## YDS (Y2Si2O7) (P21/m), Si vacancy (V_Si), Wyckoff position 2e (0.15, 0.25, 0.57), at the chemical potential limit most favorable to the defect
r2SCAN with HSE06 band edges results
formation energy for EF in the middle of the band gap: 4.45 eV

## LaCOB (Ca4LaO(BO3)3) (Cm), Mg substituting for La (Mg_La), optimal growth conditions for forming the defect
r2SCAN with HSE06 band edges results
formation energy for EF in the middle of the band gap: 0.52 eV